DFT results

IrSr₂ (Fm-3m, No. 225) by DFT (r2SCAN) → C11 92.3 GPa, C12 15.7 GPa, C44 9.3 GPa
fluorite-type In₂Pt, +2.4% (111) biaxial strain, out-of-plane dimension fixed by DFT (LDA) (remark: without LO-TO splitting) → highest optical phonon frequency at Γ 136 cm⁻¹
AgCo₂Y₃ (P4/mmm, No. 123) by DFT (r2SCAN) → EFG Vzz (Co) 0.56 ×10²¹ V/m², quadrupole asymmetry parameter for cobalt 0.00, abs(CQ) for Co 5.67 MHz, highest NQR transition frequency for Co 1.21 MHz, EFG Vzz (Ag) -5.70 ×10²¹ V/m², quadrupole asymmetry parameter for silver 0.00
Al₁₂Re (Im-3, No. 204) by DFT (r2SCAN) → cell volume per atom 16 Å³ per atom
Mg2ScNbN4 (P2/m) by r²SCAN + SOC (remark: The undoped crystal's own electrons and holes change the coefficient by 10 μV/K or more up to 10¹⁸ per cm³ at 600 K and up to 10¹⁹ at 900 K, and the second set's often at heavier doping and lower temperature too. Those values, of which some even have their sign reversed, hang on the gap, and on giving electrons and holes the same relaxation time. r2SCAN usually makes a gap too narrow. HSE06 gives these bands a gap of 1.08 eV) → relaxation-time-normalized electrical conductivity of the undoped crystal at 300 K 4.9e-05 ×10¹⁸ per Ω m s, relaxation-time-normalized electrical conductivity of the undoped crystal at 600 K 0.029 ×10¹⁸ per Ω m s, relaxation-time-normalized electrical conductivity of the undoped crystal at 900 K 0.33 ×10¹⁸ per Ω m s
HfKLiO₃ (Cmcm, No. 63) by DFT (r2SCAN) → cohesive energy with SOC 5.67 eV/atom
tetragonal IrO₂(110)/rhombohedral SnSb₂Te₄(0001) interface by r²SCAN+rVV10 (remark: this method failed a lab check: work of separation) → W_sep 0.91 J/m^2
NbMoPd4 (Pmmm) by DFT (r2SCAN) → cell volume per atom 15 Å³ per atom
tetragonal CaO₂(001)/rhombohedral NaInSe₂(11-20) interface by r²SCAN+rVV10 → W_sep 0.386 J/m^2, shortest interatomic distance across the interface 2.34 Å, interface dipole Δ -0.110 eV
BaCa2Y6O12 (P-6), at 300 K by DFT (r2SCAN) → lattice heat conductivity 3.4 W/m-K, phonon thermal conductivity of the isotopically pure crystal 3.4 W/m-K, phonon thermal conductivity for a grain size of 100 nm 2.7 W/m-K, thermal diffusivity due to phonons 1.4 mm²/s, CV per unit volume 2.38 MJ/(m³ K), heat-capacity-weighted mean anharmonic linewidth relative to frequency (%) 3.2
GeSr₃Te₄ (Pmn2₁, No. 31) by r²SCAN+rVV10 → maximum phonon frequency 174 cm⁻¹, frequency of the uppermost LO branch as q → 0 174 cm⁻¹, mean phonon frequency 97 cm⁻¹, Debye temperature θD from the average phonon frequency 187 K, largest phonon band gap 0 cm⁻¹, vibrational zero-point energy 18.1 meV atom⁻¹
CePtSn (Pnma) by DFT (r2SCAN) → unscreened Drude plasma energy 2.10 eV, minimum Drude plasma frequency over polarization directions 1.86 eV, αs (opaque sample) 50 %, visible light transmittance of a 10 nm film 28 %, average interband ε₂ between 800 and 2500 nm 26
film of cubic RbF(100) on monoclinic InGa₃N₄(010) [wurtzite (11-20)] by r²SCAN+rVV10 with HSE06 band edges → valence band offset of RbF with respect to InGa₃N₄ -5.00 eV, conduction band offset of RbF with respect to InGa₃N₄ 0.552 eV
cobalt(III) phosphate (CoPO₄) (Pna2₁, No. 33) by r²SCAN+U → E above hull 68 meV atom⁻¹, mass density 2.90 g/cm^3
Bi2Ti5O13 (P-1) by r²SCAN+rVV10 → cell volume per atom 12 Å³ per atom
beryllium sulphide (BeS) (P6₃mc, No. 186), at a temperature of 300 K by DFT (r2SCAN) → cutoff frequency for 50% of the phonon heat transport in 100 nm grains 201 cm⁻¹, cutoff frequency for 90% of the phonon heat transport in 100 nm grains 287 cm⁻¹
uklonskovite (NaMg(SO₄)F·2H₂O), p-type transport by HSE06 + SOC (remark: The holes are so heavy that they may hop rather than move in bands, which the calculation assumes) → (S²σ/τ)_max at T = 300 K 6.1 ×10¹⁰ W/(m K² s), (S²σ/τ)_max at T = 600 K 7.0 ×10¹⁰ W/(m K² s), (S²σ/τ)_max at T = 900 K 6.7 ×10¹⁰ W/(m K² s)
Sc2ZrCu3Al3 (Amm2) by DFT (r2SCAN) → EFG Vzz (Sc) -2.53 ×10²¹ V/m², quadrupole asymmetry parameter for scandium 0.31, abs(CQ) for Sc 13.4 MHz, highest NQR transition frequency for Sc 2.85 MHz, EFG Vzz (Zr) -4.26 ×10²¹ V/m², quadrupole asymmetry parameter for zirconium 0.76
platinum monoboride (PtB) (P-3m1, No. 164), (10-10)-oriented surface, PtB termination above PtB by DFT (r2SCAN) → WF 5.5 eV
Ca5As3 (P63/mcm), (10-11) surface, ending in CaAs over Ca and, on the other side, ending in Ca over As by r²SCAN+rVV10 → surface energy averaged over both terminations 0.92 J/m^2, mean surface stress (fxx + fyy)/2 (tension positive) -0.3 N/m
Co₂GaNb₂ (Immm, No. 71) by DFT (r2SCAN) → CIELAB lightness L* 79, CIE a* -1, CIELAB b* 1, CIELAB chroma C* 1
Fe₄Ge₆Hf (I-42m, No. 121) by DFT (LDA) → theoretical min. direct gap 0.380 eV
SrCa2BiN (P4/mmm), O on Bi's site, in the growth that favours it most by r²SCAN+rVV10 with HSE06 band edges → E_f(q = +1, EF = E_VBM) 1.83 eV, E_f(q = 0, EF = E_VBM) 2.16 eV, E_f(q = -1, EF = E_VBM) 3.10 eV
Ag₁₆Ga₁₅S₈ScSe₂₄ (P1, No. 1) by hybrid DFT (HSE06) → total magnetic moment per atom 0.0 μB per atom
PrRb₃Sm₂Te₆ (C2/m, No. 12) by r²SCAN+rVV10 shifted to the HSE06 gap → refractive index along c* at a wavelength of 589 nm 2.60, refractive index at 589 nm for light polarized along b 2.91, index of refraction along a at a wavelength of 589 nm 2.91
C₆H₁₄MgN₈O₁₄ (P-1, No. 2) by r²SCAN+rVV10 → mean Bader atomic volume of magnesium 4.5 Å³, mean Bader atomic volume of carbon 8.2 Å³, mean Bader atomic volume of oxygen 16.3 Å³, mean Bader atomic volume of nitrogen 10.1 Å³, mean Bader atomic volume of hydrogen 2.6 Å³
tin sesquiselenide (Sn₂Se₃) (P-3m1, No. 164) by r²SCAN+rVV10 → CIELAB lightness L* 67, CIE a* -6, CIELAB b* -2, CIELAB chroma C* 7
Ni₂P₂Tb (I4/mmm, No. 139) by DFT (r2SCAN) → CIELAB lightness L* 72, CIE a* 2, CIELAB b* 1, CIELAB chroma C* 2
Ba₂OS₃Ta (Immm, No. 71) by DFT (r2SCAN) → formation energy per atom -2.3 eV/atom
CuS₄ScTi (Imma, No. 74) by DFT (r2SCAN) → free-carrier plasma frequency 0.40 eV, root-mean-square Fermi velocity 2.26 ×10⁵ m/s, ρλ 731 ×10⁻¹⁶ Ω m², ħω_p,min 0.35 eV, plasma frequency along the direction where it is highest 0.48 eV, ρλ product along the best axis 563 ×10⁻¹⁶ Ω m²
STAS (Al₃O₁₄Si₂Sr₃Ta) by r²SCAN+rVV10 → total magnetic moment per atom 0.0 μB per atom
ordered Rb₀.₅K₀.₅FeBr₄ (P-1, No. 2) by r²SCAN+U+rVV10 → E above hull 31 meV atom⁻¹, mass density 3.37 g/cm^3